[DD-r2SCANH] ordered Na₀.₅K₀.₅H in R3m: calculated smallest direct gap = 6.012 eV
[GW (G0W0@r2SCAN)] ScHg₂AgSe₃S in Cm, with the lattice vectors of AgHg₂GaSe₃S: calculated smallest direct gap = 1.769 eV
[mBJ] In4NPSbAs in I-4: calculated smallest direct gap = 0.232 eV
[HISS] GaAl3P2As2 in Amm2, -0.8% biaxial strain in the (010) plane: calculated smallest direct gap = 2.351 eV
[HSE12s+SOC] CoI3 in R-3, sheet, 3 layers: calculated smallest direct gap = 1.466 eV
[optB88-vdW] HfO3 in Cmcm, +1% biaxial strain in the (010) plane: calculated smallest direct gap = 3.247 eV
[HSE06+D3] C₈H₁₀ in P2₁/c: calculated smallest direct gap = 5.391 eV
[PBE0] chalcopyrite GaCuS₂, [100] axis strained uniaxially by +1.5%: calculated smallest direct gap = 2.819 eV [experiment: unstrained GaCuS2 (chalcopyrite, I-42d): band gap = 2.5 eV]